Computed values

r²SCAN run on zinc selenide ZnSe in I4/m, #87 finished: unit cell volume (16 atoms) = 432.1 Å³
optB88-vdW run on Hf-Nb-Ag compound HfNbAg in P4/nmm, #129 finished: unit cell volume = 115.0 Å³, number of formula units Z = 2
r²SCAN run on AuAlCr4S8 in F-43m finished: volume of the conventional unit cell = 1019 Å³, number of atoms in the cell = 56, volume per atom = 18.20 Å³
GFN1-xTB (tight binding) run on GeSi2N4 in P21/m, #11 finished: unit-cell volume (14 atoms) = 165.7 Å³
rSCAN run on cadmium arsenide CdAs2 in Pna21, #33 finished: volume of the conventional unit cell (12 atoms) = 330.3 Å³
r2SCAN+SOC run on strontium palladium indium silicide SrPd2InSi in P4/nmm, #129 finished: unit cell volume (Z = 2) = 206.2 Å³, volume per atom = 20.62 Å³
PET-OMat-S (machine-learned potential) run on K2MoCl6 in Fm-3m finished: cell volume V (36 atoms) = 1016 Å³
HISS run on NiWO4 in P-1 (remark: not the ground state) finished: volume of the conventional unit cell = 126.9 Å³, number of atoms in the cell = 12
r2SCAN+rVV10 run on cesium magnesium scandium telluride CsMgScTe3 in Cmcm, #63 finished: unit cell volume (Z = 4) = 838.6 Å³
PET-OMAD-S (machine-learned potential) run on Lu4CS3 in Cmmm, #65 finished: conventional cell volume = 286.9 Å³, number of atoms in the cell = 16
GFN1-xTB (tight binding) run on ordered GaP0.4As0.6 in I-4m2, #119 finished: cell volume (20 atoms) = 466.8 Å³
r2SCAN+rVV10 run on nickel hafnium zirconium sulfide Ni2HfZrS6 in I41md, #109 finished: unit cell volume = 1570 Å³, number of formula units Z = 8, volume per atom = 19.63 Å³
LDA run on Na2BeGeP2 in P3m1, #156 finished: volume of the conventional unit cell (Z = 1) = 112.1 Å³
r²SCAN run on yttrium thallium germanide Y3Tl4Ge in I4/mcm, #140 finished: unit cell volume = 820.5 Å³, number of formula units Z = 4
r²SCAN run on Ca-Pt-Al compound CaPtAl2 in Cmcm, #63 finished: unit cell volume (16 atoms) = 319.5 Å³
r²SCAN run on PdCu8 in I4/mmm finished: unit cell volume = 213.5 Å³, number of atoms in the cell = 18
r2SCAN+rVV10 run on C14H28Co3N6O20P4 in P-1, #2 finished: unit cell volume (75 atoms) = 676.5 Å³
r²SCAN run on Ca2PAt in R-3m, #166 finished: cell volume V (hexagonal axes) = 370.8 Å³, number of formula units Z = 3, volume per atom = 30.90 Å³
HSEsol run on mercury indium selenide Hg3In2Se6 in R3, #146 finished: unit cell volume (hexagonal axes, Z = 3) = 943.8 Å³
r²SCAN run on ThMnAsN in P4/nmm, #129 finished: cell volume = 152.2 Å³, number of atoms in the cell = 8
LAK run on KYSSe in R3m, #160 finished: cell volume V (hexagonal axes, Z = 3) = 334.6 Å³
SevenNet-l3i5 (machine-learned potential) run on chromium indium telluride CrInTe4 in P2/m, #10 finished: conventional cell volume = 177.7 Å³, number of formula units Z = 1, volume per atom = 29.61 Å³
r²SCAN run on CoPt2NiSi4 in Pm finished: unit cell volume (Z = 1) = 107.0 Å³
r²SCAN run on Sc-Ti-Ni compound ScTi2Ni3 in P4/mmm, #123 finished: cell volume V = 85.44 Å³, number of atoms in the cell = 6, volume per atom = 14.24 Å³
r2SCAN+U run on radium uranium oxide Ra3U4O12 in C2/m, #12 finished: unit cell volume (38 atoms) = 690.5 Å³
HSE06 run on hafnium nickel oxide Hf3NiO in Cmcm, #63 finished: cell volume V = 310.0 Å³, number of formula units Z = 4
PET-MAD-S 1.6 (machine-learned potential) run on Si5C in I-4m2, #119 finished: volume of the conventional unit cell (Z = 2) = 196.7 Å³, volume per atom = 16.39 Å³
r2SCAN+rVV10 run on InSbSe in P21/m finished: unit cell volume = 400.8 Å³, number of atoms in the cell = 12, volume per atom = 33.40 Å³
PET-OMAD-S (machine-learned potential) run on hafnium zirconium niobium silicide HfZr2NbSi4 in Pmmm, #47 finished: unit cell volume = 134.9 Å³, number of atoms in the cell = 8, volume per atom = 16.87 Å³
r²SCAN run on La-Th compound LaTh2 in P-3m1, #164 finished: conventional cell volume = 99.27 Å³, number of formula units Z = 1, volume per atom = 33.09 Å³
vdW-DF3-opt2 run on Rb2YSbS4 in R-3m, #166 finished: unit cell volume (hexagonal axes, Z = 3) = 647.0 Å³
PBEsol run on CdZnH2F2 in Cmmm, #65 finished: unit cell volume = 138.0 Å³, number of atoms in the cell = 12